At the r2SCAN level, SrTiGe2O7 [C2] shows a vibrational entropy at 50 K of 13 J/(mol K), a vibrational entropy at 100 K of 52 J/(mol K), a vibrational entropy at 200 K of 136 J/(mol K), a vibrational entropy at 298 K of 209 J/(mol K), a vibrational entropy at 600 K of 370 J/(mol K) and a vibrational entropy at 1000 K of 502 J/(mol K).